Calculated properties

cubic LaGa [Pm-3m] | PET-MAD-S 1.6 (machine-learned potential) | formation energy: -0.6 eV per atom
tetragonal Ba3SiSe5 [I4/mcm] | HSE06 | calculated smallest direct gap: 2.505 eV [experimental value: Ba3SiSe5 (orthorhombic, Pnma): band gap 2.58 eV]
monoclinic K3CeSb2Te6 [C2/m] | r2SCAN+rVV10 | magnetisation: 0.027 T
pyrochlore-type scandium disilicate, neutral Sc vacancy, Sc-rich growth conditions | r2SCAN | unrelaxed formation energy: 14.31 eV | change of net moment: 3 μB
tetragonal Ba7Sb3N2 [I4/mmm], at 3 GPa | PBEsol | volume: 32 Å³ per atom
tetragonal Li2BaGeO4 [I-42m] | GW (G₀W₀@r2SCAN) | calculated band gap: 6.2 eV
orthorhombic W3FeB3 [Cmcm] | r2SCAN | resistivity times mean free path along worst axis: 16.3 ×10⁻¹⁶ Ω m² | spin polarisation of current: -16 %
rhombohedral Hf3Zr3TiN8 [R-3m] | r2SCAN | elastic constant (C11): 480 GPa | elastic constant (C12): 130 GPa | elastic constant (C13): 148 GPa | elastic constant (C33): 454 GPa | elastic constant (C44): 191 GPa | elastic constant (C14): -26.1 GPa
cubic La2ZnSe4 [Fd-3m] | r2SCAN+rVV10 | field gradient Vzz (La): 5.76 ×10²¹ V/m² | field gradient's asymmetry (La): 0.00 | quadrupole coupling size (La): 28.7 MHz | highest NQR line (La): 6.15 MHz | field gradient Vzz (Zn): 0.00 ×10²¹ V/m² | field gradient Vzz (Se): 15.9 ×10²¹ V/m²
cubic AgSc5S8 [F-43m] | r2SCAN (remark: signs depend on the cell's orientation) | piezoelectric stress coefficient (e14): -0.08 C/m²
monoclinic Mg2MnTaO6 [P21/m] | r2SCAN+U | formation energy: -2.8 eV per atom
monoclinic Sc8Te3 [C2/m] | r2SCAN | net spin moment (with spin-orbit coupling): 0.16 μB per formula unit